Computed values

| Formula | Symmetry | System | Method | r2SCAN Ziman electron-phonon resistivity at 77 K, SOC-corrected where applicable [uOhm cm] |
|---|---|---|---|---|
| Hf3ZrB4 | Pmm2 | spin-orbit: if heavy | the Boltzmann equation for a metal (r2SCAN, scaled by Ziman's formula, with PBEsol's spin-orbit correction) | 2.17 |